Computed values

Calculations on Fe6O7F5 (P1) with r2SCAN+U yield a 3d-projected electron count per Fe site in the occupied bands of 5.6, an iron 3d band centre (filled states only, valence band top at zero) of -5.68 eV, a 2p-projected electron count per O site in the occupied bands of 5.1, an oxygen 2p band centre (filled states only, valence band top at zero) of -2.49 eV, a 2p-projected electron count per F site in the occupied bands of 5.7 and a fluorine 2p band centre (filled states only, valence band top at zero) of -4.72 eV.
With hybrid DFT (HSE06), we obtain for Mg$_5$AgO$_6$ (C2/m) a calculated E$_g$^dir of 2.17 eV.